Calculated properties

Crystal & Symmetry & Functional & Theoretical band gap [eV] \\
\hline
Ge$_{3}$Se$_{2}$Te & P3m1, trigonal & HSE06 & 0.65 \\